Computed values

crystal	symmetry	theory	result
TiSbS3	#62	HSE	calculated minimum direct band gap 0.81 eV
CuInSiSe4	I-4	HSE	calculated minimum direct band gap 2.19 eV; calculated Eg (with SOC) 2.09 eV